DFT results

1. LaY3O6 in Cm: HSE06 unit cell volume (Z = 2) 284.3 Å³
2. trigonal Ba2GaTaO6 in P-3m1, No. 164: r²SCAN unit cell volume (30 atoms) 406.8 Å³
3. tetragonal YIrC in P4_2/mmc, No. 131: r²SCAN unit cell volume (6 atoms) 99.30 Å³
4. orthorhombic Pb2ZrHfO6 in Pmm2, No. 25: r²SCAN unit cell volume 144.6 Å³, number of formula units Z 1
5. CsNbN2 in I-42d: r2SCAN+rVV10 unit cell volume (16 atoms) 333.6 Å³
6. tetragonal CsK2InBr4 in I4/mmm, No. 139: HSE06 unit cell volume (16 atoms) 652.3 Å³
7. monoclinic Tl2VHCl6 in P2_1/c, No. 14: r2SCAN+U+rVV10 unit cell volume (20 atoms) 512.2 Å³
8. tetragonal Fe6Al9Ge in P4/nmm, No. 129: r²SCAN unit cell volume 398.7 Å³, number of formula units Z 2, volume per atom 12.46 Å³